Compound; Symmetry; System; Theory; avg. surface energy γs [J m-2]; Tensile surface stress averaged over both faces and all in-plane directions [N/m]
europium cobalt arsenide (EuCo2As2); I4/mmm, #139; (001) face, As termination above 2 Co and, on the other side, Eu termination above As; r2SCAN meta-GGA; 1.01; 0.9
silver cobalt telluride (AgCoTe4); C2/m, #12; (20-1) face, Te termination above Ag and, on the other side, Te termination above Co; r2SCAN+rVV10; 0.66; 1.1